Calculated properties

Task: estimate the r2SCAN result for tetragonal ordered Hg0.5Cd0.5In (P4/mmm, #123).
Answer: V/N 24.6 Å3/atom

Task: estimate the r2SCAN result for hexagonal Er1 Mg1 Pd1 (P-62m, #189).
Answer: bare conduction-electron plasma energy Ep 3.52 eV, lowest unscreened intraband plasma energy over electric-field directions 2.93 eV, lowest-energy plasmon 11.97 eV, −Re(ε)/Im(ε) at a wavelength of 633 nm 0.55, solar energy absorption of an opaque layer 33 % and VLT (10 nm film) 33 %